Calculated properties

Calculations on silver indium antimonide (Ag6InSb) in P4/mmm with r2SCAN meta-GGA yield an unscreened Drude plasma frequency ħω_p of 6.34 eV, a lowest of the three principal unscreened plasma energies of 5.48 eV, a localised surface plasmon Q factor (−ε1/ε2) for 633 nm light of 0.88, a solar-weighted absorptance of an optically thick sample of 25 %, a light transmittance τv of a 10 nm layer of 29 % and an energy width ΔE of the hyperbolic window of 0.00 eV. With r2SCAN shifted to the HSE06 gap, we obtain for zirconium tin oxide (ZrSn2O6) in P-31m an index of refraction at 589 nm for light polarized perpendicular to the c-axis of 2.04 and a n (E ∥ c, λ = 589 nm) of 1.99. With r2SCAN meta-GGA, we obtain for Ce2Sc2Si2O in I4/mmm an E_hull of 0.0 meV/atom, a cohesive energy Ec of 5.55 eV/atom and a D_calc of 5.01 g/cm3. With r2SCAN meta-GGA, we obtain for francium rubidium fluoride (FrRb4F5) in C2/m a Fr-site Vzz of 9.96 ×10²¹ V/m² and a quadrupole asymmetry parameter for francium of 0.60.